Mg3Sb2 (P-3m1), (10-11) surface, ending in Mg over Sb by r2SCAN+rVV10 → theoretical E_gap at the surface 0.56 eV
VS (P63/mmc), (21-30) surface, ending in S over 2 V, S and S by r2SCAN → theoretical E_gap at the surface 0.57 eV